{"formula": "orthorhombic MgIrO4", "sg": "Pnc2, #30", "case": "300 K", "xc": "r2SCAN meta-GGA", "a-axis lattice thermal conductivity [W/m·K]": 14, "lattice thermal conductivity along the b axis [W/m·K]": 21, "c-axis phonon thermal conductivity k_ph [W/m·K]": 31}
{"formula": "orthorhombic Sr2ZnP2", "sg": "Ibam, #72", "case": "600 K", "xc": "r²SCAN+rVV10", "a-axis lattice thermal conductivity [W/m·K]": 1.5, "lattice thermal conductivity along the b axis [W/m·K]": 1.3, "c-axis phonon thermal conductivity k_ph [W/m·K]": 1.6}
{"formula": "rhombohedral CoAuS2", "sg": "R-3m, #166", "case": "300 K", "xc": "r2SCAN meta-GGA", "κ_ph [W/m·K]": 34, "lattice thermal conductivity κ_pure of isotopically pure material [W/m·K]": 34, "phonon thermal conductivity for a grain size of 100 nm [W/m·K]": 16, "phononic thermal diffusivity [mm²/s]": 16, "constant-volume heat capacity [MJ/(m³ K)]": 2.12, "heat-capacity-weighted anharmonic phonon linewidth as a percentage of frequency": 1.8}
{"formula": "tetragonal MgRu2O6", "sg": "P42/mnm, #136", "case": "600 K", "xc": "r2SCAN meta-GGA", "a-axis lattice thermal conductivity [W/m·K]": 8.5, "lattice thermal conductivity along the b axis [W/m·K]": 8.5, "c-axis phonon thermal conductivity k_ph [W/m·K]": 10}
{"formula": "orthorhombic NaLiSe", "sg": "Pnma, #62", "case": "300 K", "xc": "r2SCAN meta-GGA", "κ_ph [W/m·K]": 3.2, "lattice thermal conductivity κ_pure of isotopically pure material [W/m·K]": 3.3, "phonon thermal conductivity for a grain size of 100 nm [W/m·K]": 2.6, "phononic thermal diffusivity [mm²/s]": 1.6, "constant-volume heat capacity [MJ/(m³ K)]": 1.95, "heat-capacity-weighted anharmonic phonon linewidth as a percentage of frequency": 2.3}
{"formula": "trigonal nickel niobate (NiNb2O6)", "sg": "P321, #150", "case": "300 K", "xc": "r²SCAN+U", "a-axis lattice thermal conductivity [W/m·K]": 3.8, "lattice thermal conductivity along the b axis [W/m·K]": 3.8, "c-axis phonon thermal conductivity k_ph [W/m·K]": 4.9}
{"formula": "BeCdSn2As4", "sg": "I-42m", "case": "at 600 K", "xc": "r²SCAN+rVV10", "a-axis lattice thermal conductivity [W/m·K]": 6.5, "lattice thermal conductivity along the b axis [W/m·K]": 6.5, "c-axis phonon thermal conductivity k_ph [W/m·K]": 5.1}
{"formula": "orthorhombic PbMn2SnO8", "sg": "Cmmm, #65", "case": "300 K", "xc": "r²SCAN+U", "κ_ph [W/m·K]": 19, "lattice thermal conductivity κ_pure of isotopically pure material [W/m·K]": 20, "phonon thermal conductivity for a grain size of 100 nm [W/m·K]": 12, "phononic thermal diffusivity [mm²/s]": 7.0, "constant-volume heat capacity [MJ/(m³ K)]": 2.77, "heat-capacity-weighted anharmonic phonon linewidth as a percentage of frequency": 1.2}
{"formula": "orthorhombic CsAgUTe3", "sg": "Cmcm, #63", "case": "300 K", "xc": "r²SCAN+rVV10", "κ_ph [W/m·K]": 1.3, "lattice thermal conductivity κ_pure of isotopically pure material [W/m·K]": 1.3, "phonon thermal conductivity for a grain size of 100 nm [W/m·K]": 0.98, "phononic thermal diffusivity [mm²/s]": 1.1, "constant-volume heat capacity [MJ/(m³ K)]": 1.14, "heat-capacity-weighted anharmonic phonon linewidth as a percentage of frequency": 2.1}
{"formula": "monoclinic La3Y13O24", "sg": "C2, #5", "case": "600 K", "xc": "r2SCAN meta-GGA", "κ_ph [W/m·K]": 4.1, "lattice thermal conductivity κ_pure of isotopically pure material [W/m·K]": 4.1, "phonon thermal conductivity for a grain size of 100 nm [W/m·K]": 2.9, "phononic thermal diffusivity [mm²/s]": 1.6, "constant-volume heat capacity [MJ/(m³ K)]": 2.53, "heat-capacity-weighted anharmonic phonon linewidth as a percentage of frequency": 3.6}
{"formula": "FrCmCl4", "sg": "P-1", "case": "at 300 K", "xc": "r²SCAN+rVV10", "κ_ph [W/m·K]": 0.59, "lattice thermal conductivity κ_pure of isotopically pure material [W/m·K]": 0.60, "phonon thermal conductivity for a grain size of 100 nm [W/m·K]": 0.49, "phononic thermal diffusivity [mm²/s]": 0.47, "constant-volume heat capacity [MJ/(m³ K)]": 1.27, "heat-capacity-weighted anharmonic phonon linewidth as a percentage of frequency": 5.7}
{"formula": "orthorhombic Al5As2PSe3", "sg": "Pmm2, #25", "case": "600 K", "xc": "r2SCAN meta-GGA", "κ_ph [W/m·K]": 6.3, "lattice thermal conductivity κ_pure of isotopically pure material [W/m·K]": 6.4, "phonon thermal conductivity for a grain size of 100 nm [W/m·K]": 3.9, "phononic thermal diffusivity [mm²/s]": 3.7, "constant-volume heat capacity [MJ/(m³ K)]": 1.70, "heat-capacity-weighted anharmonic phonon linewidth as a percentage of frequency": 1.4}